Computed values

NbVCr [Imma, No. 74] by r²SCAN → real relative permittivity (n² − k²) at 633 nm 5.2, Im(ε) at 633 nm 41
ThOs2Ge2 [I4/mmm, No. 139] by r²SCAN → elastic tensor component C11 280 GPa, elastic tensor component C12 138 GPa, elastic tensor component C13 123 GPa, elastic tensor component C33 278 GPa, elastic tensor component C44 82.7 GPa, elastic tensor component C66 106 GPa
Ca8H2As4O [I4/mmm, No. 139] by r²SCAN → electron effective mass 0.91 mₑ
TaNb2Ru [F-43m, No. 216] by PBEsol (remark: without LO-TO splitting) → maximum zone-center phonon frequency (no LO-TO splitting) 235 cm^-1
zircon-type yttrium vanadate, free carriers (electrons) by r2SCAN+SOC → 900 K Seebeck coefficient when doped to 1e+18 carriers per cubic centimeter -664 μV/K, 900 K Seebeck coefficient when doped to 1e+19 carriers per cubic centimeter -466 μV/K, 900 K Seebeck coefficient when doped to 1e+20 carriers per cubic centimeter -271 μV/K, 900 K Seebeck coefficient when doped to 1e+21 carriers per cubic centimeter -105 μV/K
Cu2CdGeS4 [I-42m], (001) surface, ending in half a plane of Cu over 2 S by r²SCAN → change in distance of the outermost Cu atoms from the slab midplane on relaxation -1.01 Å
Sr2Pt3Sn4Ge [P-4m2] by r²SCAN → Pt 5d orbital occupancy per atom 9.2, centroid of the occupied Pt 5d PDOS (EF = 0) -3.43 eV, Sn 5s orbital occupancy per atom 1.5, centroid of the occupied Sn 5s PDOS (EF = 0) -7.71 eV, Sn 5p orbital occupancy per atom 2.9, centroid of the occupied Sn 5p PDOS (EF = 0) -3.32 eV
LiCuThS3 [Cmcm] by r²SCAN → Vzz at the Li nucleus -0.057 ×10²¹ V/m², ηQ(Li) 0.18, size of the Li NMR quadrupolar coupling CQ 0.055 MHz, highest nuclear quadrupole resonance frequency of lithium 0.028 MHz, Vzz at the Cu nucleus -0.50 ×10²¹ V/m², ηQ(Cu) 0.48
Mo5Nb3 [P4/mmm, No. 123], fixed Ta5Nb3 cell by PBEsol → density of states within about 0.2 eV of the Fermi energy 0.552 states/eV per atom
YNiGe2 [Cmcm], (131) surface by RPBE → ΔE_H (RPBE) 0.02 eV
LaW2B6 [Immm, No. 71] by r²SCAN → unscreened plasma energy of the conduction electrons 4.62 eV, lowest principal unscreened plasma frequency 4.45 eV, lowest plasmon energy 20.26 eV, −ε′/ε″ (633 nm) 0.06, solar absorptance at zero transmittance 43 %, visible light transmittance of a 10 nm film 29 %
BaIn2SnBr6 [R3] by r2SCAN+rVV10 → Vzz at the Ba nucleus 4.33 ×10²¹ V/m², ηQ(Ba) 0.00, size of the Ba NMR quadrupolar coupling CQ 24.7 MHz, highest nuclear quadrupole resonance frequency of barium 12.3 MHz, Vzz at the Sn nucleus -4.22 ×10²¹ V/m², ηQ(Sn) 0.00
Pt2MnAl [P4/mmm] by r²SCAN → spectral reflectance R(λ) at 450 nm 45 %, spectral reflectance R(λ) at 550 nm 44 %, spectral reflectance R(λ) at 633 nm 55 %, spectral reflectance R(λ) at 650 nm 56 %
AlZr4InC2 [P-6m2, No. 187] by PBEsol → formation energy -0.75 eV/atom
Ru(0001) deposited on BaO-terminated BaZrO3(001) (cubic perovskite type) by r2SCAN+rVV10 (remark: this method failed a lab check: a work of adhesion's change between two substrates) → work of separation W_sep 0.820 J/m², work of adhesion (limited to the metal's work of cohesion) 0.821 J/m², contact angle θ 138 degrees
CaSbO3 [C2/m, No. 12] by LDA → orientationally averaged effective hole mass (harmonic average) 1.119 mₑ
Ti5Ni3 [I4/mcm] by r²SCAN → colour parameter L* 79, CIELAB a* -1, b* 1, colour coordinate C* (CIELAB) 1
NiVAsO6 [P-31c, No. 163] by r2SCAN+U → average nickel spin moment with its induced spin polarisation included 2 Bohr magnetons
Ni3Al2B2 [Cmmm, No. 65] by r²SCAN → volume per atom 9.9 Å3/atom
Co2CrTe6 [R3, No. 146] by r²SCAN → formation energy -0.10 eV/atom
Ba6GaBr5 [C2/m, No. 12] by r2SCAN+rVV10 → Ba 5p orbital occupancy per atom 5.9, centroid of the occupied Ba 5p PDOS (EF = 0) -14.90 eV, Ga 4s orbital occupancy per atom 1.6, centroid of the occupied Ga 4s PDOS (EF = 0) -5.13 eV, Ga 4p orbital occupancy per atom 3.9, centroid of the occupied Ga 4p PDOS (EF = 0) -0.66 eV
Bi10Mo3O24 [C2, No. 5] by r²SCAN → electron effective mass along [001] 2.7 mₑ, electron effective mass along [010] 4.2 mₑ, me* (⊥ bc) 6.4 mₑ
titanite-type CaGe2O5 [C2/c], C substituting for Ge (6-fold site), 1 in 8 by PET-MAD-S 1.6 (machine-learned potential) → substitution energy E_sub 4.79 eV
ordered Mg0.5Hg0.5O [R-3m, No. 166], Li_Mg center by DD-RSH-CAM (remark: further charges may be stable) → acceptor level (0/-1) above Ev 1.75 eV, acceptor level (0/-1) below Ec 2.55 eV